Computed values

ZnSnN2 [R-3m] was studied in r2SCAN, where its unit cell volume (hexagonal axes, 12 atoms) equals 134.8 Å³ and its volume per atom equals 11.23 Å³.

half-Heusler ZrCoBi was studied in HISS, where its unit cell volume equals 229.2 Å³ and its number of atoms in the cell equals 12.

SrMgZnGe2 [I-4m2] was studied in PBEsol, where its unit cell volume (10 atoms) equals 212.8 Å³.

Within vdW-DF3-opt1, ScPS4 [P-1] is found to have a unit cell volume (Z = 2) of 255.9 Å³.